Calculated properties

According to GGA-PBEsol, TiTa8 [I4/mmm] has a total magnetic moment of 0.00 μB/formula unit. At the r²SCAN level, La2CrReN6 [Fm-3m] shows a total magnetic moment per formula unit of 0.00 μB. According to r²SCAN, MgBe2H6 [P-31m] has a total magnetic moment of 0.00 μB/formula unit. At the GGA-PBEsol level, Fe2Pd8Ag [C2/m] shows a net moment of 8.65 μB/formula unit. At the GGA-PBEsol level, PdMnO2 [R-3m] (remark: another spin order may be lower) shows a magnetic moment of 2.11 μB/formula unit. According to r²SCAN, Y2NbRu2 [C2/c] has a magnetic moment of 0.00 μB per formula unit. At the r2SCAN+D4 level, SbTe [P-3m1] shows a magnetic moment per formula unit of 0.00 μB. At the GGA-PBEsol level, Co3Ag2Cu2 [R3m] (remark: another spin order may be lower) shows a magnetic moment of 4.90 μB per formula unit. According to GGA-PBEsol, half-Heusler YNiBi [F-43m] has a total magnetic moment of 0.00 μB per formula unit. According to WC, CeSn [Pm-3m] (remark: another spin order may be lower) has a total magnetic moment of 1.27 μB/formula unit. According to r²SCAN, Mn3Ni3SbP2 [P-6] (remark: another spin order may be lower) has a net magnetic moment of 10.43 μB per formula unit. According to r²SCAN, La2MoO6 [C2/c] has a total spin moment per formula unit of 0.00 μB. At the LDA level, Be12V [I4/mmm] shows a net moment of 0.00 μB/formula unit. At the r²SCAN level, PuAmO3 [Pnma] shows a net magnetic moment of 11.0 μB/formula unit. According to HSE03, ZrVS4 [P-6m2] (remark: another spin order may be lower) has a net moment of 1.06 μB per formula unit. According to r²SCAN, MnCoGa2 [Pnma] has a total magnetic moment per formula unit of 0.00 μB. At the LDA level, Mn5Fe [Cmmm] (remark: doubtful: the run may have ended in a false, metastable or unconverged electronic or spin state) shows a magnetic moment per formula unit of 0.02 μB. At the r²SCAN level, Mn3Cu3O8 [R-3m] shows a total magnetic moment of 10.54 μB per formula unit. According to r2SCAN+rVV10, TlEr3Te2 [C2/m] (remark: 4f moments left out) has a net magnetic moment per formula unit of 0.00 μB. According to HSE06+D3, ZnSb2Po2I4 [P3m1] has a magnetic moment per formula unit of 0.00 μB. At the r2SCAN+rVV10 level, BaSrPdO3 [Fddd] shows a net magnetic moment of 0.00 μB per formula unit. According to r²SCAN, BiInO4 [Cmmm] has a net moment of 0.00 μB/formula unit. At the r2SCAN+U level, La2MnVO6 [P21/c] shows a net magnetic moment of 6.0 μB/formula unit. According to r2SCAN+U, Al2VO4 [C2/m] has a magnetic moment per formula unit of 0.00 μB. According to GGA-PBE, Ni2(OH)3Br [P21/m] has a total magnetic moment of 0.00 μB/formula unit. At the r2SCAN+U level, SrCa2Cr2O7 [Cmcm] shows a total spin moment per formula unit of 0.00 μB. According to HSE, rubidium tellurite [C2/m] has a total spin moment per formula unit of 0.00 μB. According to r²SCAN, Fe6GaTe6 [Fmmm] (remark: the magnetic order is undecided) has a magnetic moment of 0.00 μB/formula unit. According to GGA-PBEsol, Mo4GaSe4S4 [Cm] (remark: another spin order may be lower) has a net magnetic moment per formula unit of 0.81 μB. According to GGA-PBEsol, Mn7Co [Cmmm] (remark: another spin order may be lower) has a net moment of 9.38 μB per formula unit. According to r²SCAN, Cs2Cd(SeO3)2 [R-3m] has a total magnetic moment of 0.00 μB/formula unit. According to r2SCAN+rVV10, NaAg2TaSeS3 [Pmn21] has a magnetic moment per formula unit of 0.00 μB.